Calculated properties

ZrPd₃Zn₂ in P4/mmm
functional: r2SCAN meta-GGA
E_form: -0.61 eV atom⁻¹